| Formula | Space group | Functional | Unit cell volume (Z = 4) [Å³] |
|---|---|---|---|
| BaP | C2/m | r2SCAN | 248.6 |